formula  symmetry  method  result
Cu1 Fe1 S1 Se1  P2  DFT-r2SCAN  cell volume 161.7 Å³; number of formula units Z 2
NaCl-type lutetium bismuthide  -  PET-OMat-S (machine-learned potential)  cell volume (8 atoms) 243.5 Å³; volume per atom 30.44 Å³
iridium sulfide Ir₂S₇  P2₁/m  r2SCAN+rVV10  cell volume 351.9 Å³; number of formula units Z 2; volume per atom 19.55 Å³
nickel silicide Ni₇Si₃  C2/m  DFT-PBEsol  cell volume 211.1 Å³; number of atoms in the cell 20
lead titanium niobium oxide PbTi₂NbO₆  P4/mmm  DFT-PBE  cell volume (10 atoms) 119.5 Å³
Cs2Ti2O5  R-3m  r2SCAN+rVV10  cell volume (hexagonal axes) 525.7 Å³; number of atoms in the cell 27
SiGeS4  P2221  MACE-MPA-0 (machine-learned potential)  cell volume (12 atoms) 292.0 Å³; volume per atom 24.33 Å³
hafnium titanium nitride HfTi₄N₄  I4/m  DFT-r2SCAN  cell volume 197.1 Å³; number of formula units Z 2; volume per atom 10.95 Å³